trigonal LiAgAt2 in No. 156
functional: HISS+SOC
calculated E_gap: 1.74 eV

hexagonal zirconium diselenide in No. 194
functional: r2SCAN+rVV10
V/N: 25.4 Å3/atom

monoclinic SrLaVO4 in No. 9
functional: r2SCAN+U shifted to the HSE06 gap
index of refraction for b-polarized light (589 nm): 2.10
refractive index for 589 nm light polarised at an angle of 44° to the a-axis: 2.17
589 nm refractive index for polarization 45° off the c-axis: 2.78

monoclinic Mg2HfO4 in No. 12
functional: PBEsol
calculated min. direct gap: 3.797 eV

tetragonal HfCo2B2 in No. 139, isolated Cu solute atom
functional: r2SCAN
dissolution energy of copper: 0.96 eV
enthalpy of solution of Cu at saturation: 0.96 eV
volume change per Cu solute atom: 1.1 Å^3
heat of solution at saturation minus that from the element: 0.00 eV

monoclinic ordered GaSe0.5S0.5 in No. 10
functional: PBEsol
calculated min. direct gap: 1.623 eV

rhombohedral Ag6N2O6SeS in No. 146
functional: PBEsol
bulk modulus B0: 47 GPa

tetragonal Ba2CuGa3Al4 in No. 115
functional: r2SCAN
N(EF): 0.34 per eV per atom

Sc3S4 in C2/m, (001) surface, ending in S over Sc
functional: r2SCAN
work function: 4.12 eV

MgO in Fm-3m, B on Mg's site next to Ti on Mg's site
functional: r2SCAN
remark: B_Mg–Ti_Mg(-2) has rearranged away from the named sites; the host may rearrange around B_Mg–Ti_Mg(-2); some electrons of B_Mg–Ti_Mg(-2) may be the host's own; B_Mg–Ti_Mg(-3) can rearrange into a lower defect; B_Mg–Ti_Mg(-3) has rearranged away from the named sites; the host may rearrange around B_Mg–Ti_Mg(-3); some electrons of B_Mg–Ti_Mg(-3) may be the host's own; B_Mg–Ti_Mg can rearrange into a lower defect
(3-/2-) charge transition level above the VBM: 5.35 eV

gamma-tellurium dioxide in No. 19, [010]–[001] shear strain: +1.5%
functional: PBEsol
strain energy Es: 0.510 meV/atom
shear stress: 0.718 GPa

amorphous Ta83Al17 oxide
functional: r2SCAN+rVV10
remark: a learned potential made the glass
density: 6.96 g cm⁻³